Simulation summary

compound & symmetry & theory & remark & result \\
\hline
sillenite Bi25FeO40 & P23 & r2SCAN+U & - & size of the spin moment per iron atom with spin-orbit interaction included 3.77 Bohr magnetons; net spin moment with SOC 4.99 μB per formula unit \\
La3Mg2Zn7 & R-3m & r2SCAN meta-GGA & - & first-neighbor distance r(Zn–Zn) 2.75 Å; shortest Mg–Zn bond length 2.78 Å; shortest La–Zn bond length 3.22 Å; shortest La–Mg bond length 3.28 Å \\
HfSnO4 & Pc & r2SCAN meta-GGA & - & ε_∞ (r2SCAN) 4.39 \\
Ni2RhSe2 & P-1 & r2SCAN meta-GGA & - & interband ε_2 at 0.5 eV 86; interband ε_2 at 0.75 eV 56; interband ε_2 at 1 eV 44; interband ε_2 at 1.25 eV 38; interband ε_2 at 1.5 eV 32; interband ε_2 at 2 eV 21 \\
vanadium nitride (100)/lead chlorofluoride (001) interface & - & r2SCAN+rVV10 with HSE06 band edges & this method failed a lab check: a barrier's change between two metals on one substrate & n-type SBH 0.205 eV; p-type SBH 4.08 eV \\
a-Si0.46Al0.31Mg0.23O1.615 & - & r2SCAN+rVV10 & a learned potential made the glass & Cahill-Pohl minimum thermal conductivity at 300 K 1.2 W/mK; Cahill-Pohl lower limit to the thermal conductivity at high T 1.5 W/mK; longitudinal sound velocity 6.65 km/s; transverse sound velocity v_t 3.73 km/s \\
C40 niobium disilicide & P6_222 & r2SCAN meta-GGA & - & spectral reflectance R(λ) at 450 nm 53 %; spectral reflectance R(λ) at 550 nm 52 %; spectral reflectance R(λ) at 633 nm 48 %; spectral reflectance R(λ) at 650 nm 47 % \\
YbMgPd & Pnma & r2SCAN meta-GGA & - & N(E_F) 0.72 per eV per atom \\
SrRhCuGe2 & I-4m2 & r2SCAN meta-GGA & - & spectral reflectance R(λ) at 450 nm 44 %; spectral reflectance R(λ) at 550 nm 30 %; spectral reflectance R(λ) at 633 nm 41 %; spectral reflectance R(λ) at 650 nm 48 % \\
Na4Fe2O5 & P2_1/c & HSE06 hybrid DFT & - & largest unsigned sphere-projected magnetic moment among iron sites 3.69 Bohr magnetons; largest unsigned sphere-projected magnetic moment among oxygen sites 0.23 Bohr magnetons \\
WAu & Cmme & PET-MAD-S 1.6 (machine-learned potential) & without LO-TO splitting & maximum zone-center phonon frequency (no LO-TO splitting) 193 cm⁻¹ \\
PrB2C2 & P4/mbm & r2SCAN meta-GGA & - & high-energy cut-off of the phonon spectrum 160 meV \\
LaRh2Pt3 & Cmmm & r2SCAN meta-GGA & - & elastic stiffness C44 76.8 GPa; elastic stiffness C55 80.7 GPa; elastic stiffness C66 71.2 GPa \\
tantalum nitride (100)/single-layer tin monosulfide junction & - & r2SCAN+rVV10 & the sheet didn't stay whole & monolayer–substrate separation 2.75 Å; work function Φ of the contact 3.16 eV \\
Sc(NO3)2(OH)·3H2O & P-1 & r2SCAN+rVV10 & - & elastic stiffness C24 -7.5 GPa; elastic stiffness C25 -2.1 GPa; elastic stiffness C26 -1.2 GPa; elastic stiffness C34 -11.8 GPa; elastic stiffness C35 6.2 GPa; elastic stiffness C36 -0.2 GPa \\
Hf2WB6 & P6/mmm & r2SCAN meta-GGA & - & width of the hyperbolic region 0.00 eV; interband ε_2 averaged over 800–2500 nm 31 \\